At the r2SCAN level, Ca5Ga2As6 in Pbam shows a cell volume (Z = 2) of 621.1 Å³. At the PBEsol level, CaMn₂Sn₂ in I4/mmm (remark: not the ground state) shows a unit cell volume of 206.2 Å³, a number of formula units Z of 2 and a volume per atom of 20.62 Å³. According to PBEsol, CuSe in F-43m has a volume of the unit cell of 158.0 Å³, a number of formula units Z of 4 and a volume per atom of 19.75 Å³. According to r2SCAN, CaY2BeO5 in P21/c has a conventional cell volume of 408.2 Å³ and a number of formula units Z of 4. At the LAK level, ordered BaSe₀.₅Te₀.₅ in P4/mmm shows a unit-cell volume of 167.6 Å³ and a number of atoms in the cell of 4. According to SevenNet-l3i5 (machine-learned potential), Nb₃CoIr₂Al₆ in Cmmm (remark: doubtful: it relaxed to a cell whose proportions differ from the given one's by over 8%) has a unit-cell volume (24 atoms) of 362.9 Å³ and a volume per atom of 15.12 Å³. According to r2SCAN, CaMg₅Zn₂ in Immm has a volume of the unit cell (Z = 2) of 357.4 Å³. At the r2SCAN level, Pt7ZnGe2Bi2 in I4/mmm shows a conventional cell volume (Z = 2) of 467.8 Å³ and a volume per atom of 19.49 Å³. According to r2SCAN, L12 ScGa₃ in Pm-3m has a cell volume of 67.56 Å³, a number of formula units Z of 1 and a volume per atom of 16.89 Å³. At the LDA level, YBO₃ in P2₁/m shows a unit-cell volume (Z = 2) of 105.7 Å³ and a volume per atom of 10.57 Å³. According to EAM (force field), B2 CoAl has a cell volume V (2 atoms) of 26.15 Å³. According to r2SCAN, Ti3V3Ge2B in P-62m has a cell volume (Z = 1) of 125.3 Å³ and a volume per atom of 13.92 Å³. At the r2SCAN+rVV10 level, CH₆N₆O in P2₁/c shows a volume of the conventional unit cell (56 atoms) of 446.3 Å³. According to r2SCAN, Sr₇Sn₃O₂ in Cmmm has a volume of the conventional unit cell of 681.1 Å³ and a number of atoms in the cell of 24. At the r2SCAN level, ordered Ta₁.₅Nb₀.₅O₅ in P1 shows a conventional cell volume of 168.5 Å³ and a number of atoms in the cell of 14. At the rSCAN level, GeBiSbSe₄ in I-4m2 shows a cell volume (14 atoms) of 375.4 Å³. According to SevenNet-l3i5 (machine-learned potential), Ta₂CoAg in Pmm2 has a unit cell volume (4 atoms) of 64.36 Å³. At the PET-OMat-S (machine-learned potential) level, CdHg₂SSeTe in Imm2 shows a conventional cell volume (12 atoms) of 373.4 Å³ and a volume per atom of 31.12 Å³. According to HSE06, CrCo in P-6m2 has a unit-cell volume of 20.69 Å³ and a number of atoms in the cell of 2. According to PBEsol, NaAgClBr in R3m has a conventional cell volume (hexagonal axes, Z = 3) of 272.6 Å³ and a volume per atom of 22.71 Å³. According to r2SCAN+rVV10, Pb₃Ga₄O₁₂ in P-1 has a cell volume (38 atoms) of 433.2 Å³ and a volume per atom of 11.40 Å³. At the PBEsol level, cubic Hf3N4 in I-43d shows a volume of the unit cell (Z = 4) of 294.2 Å³. According to r2SCAN+rVV10, Nb4Cu in Fmmm has a unit-cell volume (Z = 4) of 333.1 Å³. According to SCAN, rock-salt InN has a cell volume V (Z = 4) of 100.1 Å³. At the PBEsol level, Ag₂Se in Cmcm shows a cell volume of 260.0 Å³, a number of atoms in the cell of 12 and a volume per atom of 21.67 Å³. At the r2SCAN+rVV10 level, NaInSn₂ in P2₁2₁2₁ shows a unit cell volume (16 atoms) of 472.8 Å³. According to LDA, Sc₂PbSb in R-3m has a volume of the conventional unit cell (hexagonal axes) of 291.5 Å³ and a number of formula units Z of 3. At the PET-OMAD-S (machine-learned potential) level, Sr₂Y₂Au₂SeS₅ in Pm shows a unit cell volume of 279.1 Å³ and a number of formula units Z of 1. At the r2SCAN+U level, FeSb2O6 in P1 shows a volume of the conventional unit cell of 107.5 Å³ and a number of atoms in the cell of 9. According to r2SCAN, IrSb in P6₃/mmc has a unit cell volume (Z = 2) of 78.13 Å³. According to r2SCAN, ordered Cs₀.₂₅Rb₀.₇₅Sr₀.₅Ca₀.₅As in Fmm2 has a cell volume V (48 atoms) of 1818 Å³ and a volume per atom of 37.87 Å³. At the r2SCAN+D3(BJ) level, Sc4P3S in Cmmm shows a unit cell volume of 291.1 Å³ and a number of atoms in the cell of 16.